Q: What does r²SCAN with spin–orbit coupling give for n-type conduction in In$_{2}$Te$_{4}$Zn (P$\bar{4}$2m) (remark: The undoped crystal's own electrons and holes change the coefficient by 10 μV/K or more up to 10¹⁸ per cm³ at 900 K, and the second set's often at heavier doping and lower temperature too. Those values hang on the gap, and on giving electrons and holes the same relaxation time. r2SCAN usually makes a gap too narrow. HSE06 gives these bands a gap of 1.23 eV)?
A: The thermoelectric power (TEP) at room temperature with doping of 1e+18 per cubic centimetre is -403 uV/K, the thermoelectric power (TEP) at room temperature with doping of 1e+19 per cubic centimetre is -218 uV/K and the thermoelectric power (TEP) at room temperature with doping of 1e+20 per cubic centimetre is -79 uV/K.

Task: estimate the GGA-PBEsol result for Ga$_{2}$Ni$_{3}$Pd$_{3}$ (Pmmm) (remark: without LO-TO splitting).
Answer: highest optical phonon frequency at Γ 256 cm-1

Q: What does r²SCAN+rVV10 give for ScAlO$_{3}$(100) deposited on BaSnO$_{3}$(110)?
A: The W$_{sep}$ is 2.15 J/m², the smallest cross-interface atomic separation is 1.79 Å and the dipole potential step across the interface is 0.65 eV.

Q: What does r²SCAN+rVV10 give for InGaP2S8 (P222)?
A: The electron effective mass along the b axis is 1.8 m0, the electron m* (∥ c) is 7.9 m0 and the effective mass of electrons along the crystallographic a axis is 35 m0.

Task: estimate the r²SCAN result for Ag$_{3}$MgZn$_{2}$ (P4/mmm).
Answer: C$_{abs}$/V of a small sphere in water (400–700 nm) 19 μm²/μm³ and C$_{abs}$/V of a small sphere in water (700–1350 nm) 1.0 μm²/μm³

Q: What does r²SCAN give for the AlH$_{6}$K$_{2}$Li (0001) surface (R$\bar{3}$m)?
A: The γ$_{surf}$ is 0.50 J/m².

Task: estimate the HSE result for AuLaSSe$_{2}$Sr (Cmcm).
Answer: theoretical direct gap E$_{g}$^dir 2.09 eV, theoretical band gap in the presence of spin-orbit coupling 2.03 eV and theoretical smallest same-k valence-to-conduction gap with SOC 2.03 eV

Q: What does GGA-PBEsol give for Al$_{2}$BInN$_{4}$ (P$\bar{4}$2m) (at 7.5 GPa)?
A: The min. optical phonon freq. at Γ (imag. as negative) is 207.7 cm-1, the Tr(κ$_{L}$)/3 at room temperature is 63.29 W/m-K, the κ$_{L}$ (⊥ c, 300 K) is 66.46 W/m-K, the κ$_{ph}$ ∥ c at room temperature is 56.97 W/m-K and the κ$_{l}$,avg (300 K, no isotope scattering) is 63.98 W/m-K.

Q: What does r²SCAN+U give for CuO$_{15}$V$_{6}$ (P1)?
A: The formation energy is -2.20 eV/atom.

Q: What does HSE give for the BBaLaS$_{4}$ (1 0 $\bar{1}$) surface (P2$_{1}$/m) (La termination above 2 S, from the bulk band edges)?
A: The surface EA is 1.65 eV.

Q: What does r²SCAN give for Sc₂HgTl (Fm-3m)?
A: The unscreened plasma frequency is 3.98 eV, the RMS Fermi velocity is 5.21 ×10⁵ m/s, the resistivity–mean free path product (ρλ) is 19.2 ×10⁻¹⁶ Ω m² and the current spin polarization is -53 %.

Q: What does r²SCAN+U give for BaFe3(PO4)3 (Imma)?
A: The shear modulus G is 54.8 GPa, the Young's modulus E is 142 GPa, the Poisson's ratio (μ) is 0.29, the density ρ is 4.12 g/cm3, the K is 114 GPa and the Ranganathan–Ostoja-Starzewski anisotropy index is 0.18.

Q: What does r²SCAN give for MgSn (R$\bar{3}$m)?
A: The C$_{abs}$/V of a small sphere in water (400–700 nm) is 8.0 μm²/μm³ and the C$_{abs}$/V of a small sphere in water (700–1350 nm) is 2.4 μm²/μm³.

Q: What does r²SCAN+rVV10 with HSE06 band edges give for P63/mmc VP(10-10) on F-43m CdSe(100) (remark: this method failed a lab check: a barrier's change between two metals on one substrate)?
A: The Schottky barrier to the conduction band is 0.0250 eV and the Schottky barrier to the valence band is 1.37 eV.

Q: What does PET-OMat-S (machine-learned potential) give for Al$_{5}$As$_{2}$P$_{3}$ (R3m)?
A: The atomic volume is 21.9 Å³/atom.

Task: estimate the r²SCAN+rVV10 result for a self-trapped electron polaron in GeSe$_{3}$Tl$_{2}$ (P$\bar{1}$) (remark: no self-trapped carrier was found).
Answer: trapping energy E$_{trap}$ 0.00 eV